Computed values

1. IrRhW [P21/m]: r²SCAN absorption of a small sphere in water (400 to 700 nm) 6.7 μm²/μm³, absorption of a small sphere in water (700 to 1350 nm) 3.1 μm²/μm³
2. La3NOS2 [C2/m], +1.5% shear strain between [100] and [010]: PBE0 calculated band gap 3.65 eV
3. CoIr [I41/amd]: r²SCAN states at Fermi level with spin-orbit coupling 0.99 per eV per atom, cohesive energy with spin-orbit coupling 5.46 eV/atom
4. AuBa2O2F [R-3m]: HSE06 lowest optical phonon at the zone centre (negative if imaginary) 42.45 cm⁻¹
5. La4FeSn [Immm], 119Sn Mössbauer spectrum: r²SCAN isomer shift against CaSnO3 or SnO2 (Sn) 1.81 mm/s, quadrupole splitting (Sn) 0.45 mm/s, field gradient Vzz (Sn) -5.12 ×10²¹ V/m², field gradient's asymmetry (Sn) 0.55
6. Y2ZnSb [Amm2]: r2SCAN+rVV10 nearest neighbours (Zn–Sb) 2.80 Å, nearest neighbours (Y–Zn) 2.94 Å
7. Al7CuLa2 [P-4m2]: r²SCAN mean Bader basin volume (La) 23.5 Å³, mean Bader basin volume (Cu) 21.1 Å³, mean Bader basin volume (Al) 19.6 Å³
8. ordered TiS1.75Te0.25 [R3m]: PBEsol volume 19.5 Å³/atom
9. WNa2O4 [I-42m]: HSE12 lowest optical phonon at the zone centre (negative if imaginary) 123.6 cm⁻¹
10. Rb2PbSn [C2/c]: r2SCAN+rVV10 formation energy -0.35 eV/atom
11. Ir2CuAl [Fm-3m]: PET-OMat-S (machine-learned potential) formation energy -0.37 eV/atom
12. ordered Sn0.4Ge0.6 [C2], manganese atom occupying a tin lattice site (MnSn) (next to 2 Ge and 2 Sn), 1 in 12: PBEsol density of states within about 0.4 eV of the Fermi level 0.184 states/eV per atom, spin polarisation near the Fermi level 21.68 %, net spin moment of the cell 3.26 μB, largest spin moment on one atom 3.458 μB
13. CdCa2H6 [I4/mmm]: PBEsol density of states within about 0.2 eV of the Fermi level 0.022 states/eV per atom
14. Ag2KSbSe4 [I-42m]: r²SCAN r2SCAN gap without the coupling 0.12 eV
15. C10H6N2O6Re2 [P21/m]: r2SCAN+rVV10 mean Bader charge (Re) 1.35 e, mean Bader charge (C) 0.64 e, mean Bader charge (O) -1.21 e, mean Bader charge (N) -0.80 e, mean Bader charge (H) -0.04 e
16. Zn2MgSr2 [P4/mbm]: r²SCAN interband ε2 (3 eV) 5.9, interband ε2 (5 eV) 1.9
17. CdCu [P4/mmm]: N12 (remark: without LO-TO splitting) highest zone-center phonon frequency 169 cm-1
18. BaSrAu [C2/m]: r2SCAN+rVV10 quadrupole coupling size (Sr) 4.41 MHz, highest NQR line (Sr) 0.717 MHz
19. ScBa3Te5 [P63/mcm], (10-10)-oriented surface, top layer Ba, then Te: r2SCAN+rVV10 tensile surface stress averaged over directions 0.1 N/m
20. CuPN2 [I-42d], +2.25% uniaxial strain along [110]: PBEsol calculated band gap 1.72 eV
21. Al2PdFe [P4/mmm]: r²SCAN elastic constant (C11) 252 GPa, elastic constant (C12) 101 GPa, elastic constant (C13) 99.8 GPa, elastic constant (C33) 225 GPa, elastic constant (C44) 109 GPa, elastic constant (C66) 126 GPa
22. Sb5O7I [P21/c]: r2SCAN0 lattice constant a 6.827 Å, lattice constant b 12.979 Å, lattice constant c 13.616 Å, cell angle β 120.79 degrees
23. Nb3Ba4O10 [I4/mmm]: r²SCAN interband ε2 (0.5 eV) 13, interband ε2 (0.75 eV) 25, interband ε2 (1 eV) 4.4, interband ε2 (1.25 eV) 0.41, interband ε2 (1.5 eV) 0.56, interband ε2 (2 eV) 0.20
24. Ti4MoGe3 [I4/mcm]: r²SCAN mean Bader charge (Ti) 1.15 e, mean Bader charge (Mo) -0.08 e, mean Bader charge (Ge) -1.51 e
25. F-43m CdS(100)/P-4m2 InGaP2(001) [zincblende (100)] interface, lattice match 4: r2SCAN+rVV10 with dielectric-dependent hybrid r2SCAN band edges (remark: not checked against measurements) valence offset (film less substrate) -1.02 eV, conduction offset (film less substrate) -0.31 eV
26. PtZnY2O6 [P21/c], hole transport: r2SCAN+SOC Seebeck coefficient at 600 K (doping 1e+18 per cm³) 721 μV/K, Seebeck coefficient at 600 K (doping 1e+19 per cm³) 522 μV/K, Seebeck coefficient at 600 K (doping 1e+20 per cm³) 326 μV/K, Seebeck coefficient at 600 K (doping 1e+21 per cm³) 138 μV/K
27. Pna21 MgSiN2(010)/P-3m1 La2O3(01-11) stack: r2SCAN+rVV10 work of separation 1.80 J/m², shortest distance across 1.69 Å, interface dipole 1.41 eV
28. V2MnBaK2O8 [P-3m1], -1% biaxial strain in the (11-20) plane: PBEsol (remark: doubtful) hole mass (harmonic mean over directions) 7.078 m_e
29. film of Co(0001) on HfSiO4(101) (zircon structure): r2SCAN+rVV10 (remark: this method failed a lab check: a work of adhesion's change between two substrates) work of separation 1.39 J/m², work of adhesion (at most twice the metal's surface energy) 1.39 J/m², contact angle 117 degrees
30. Rh9Cr2W [R3m]: r²SCAN log moment slope with log volume 1.56, hydrostatic bulk modulus 256 GPa
31. wurtzite BeO [P63mc], interstitial vanadium diffusion, q=+2, unpaired electrons: 3: HSE06 migration barrier (within the (0 0 1) plane) 1.64 eV
32. Eu3GdP4O16 [Cm]: r²SCAN energy above hull 3 meV/atom, cohesive energy 5.94 eV/atom, density 5.45 g/cm³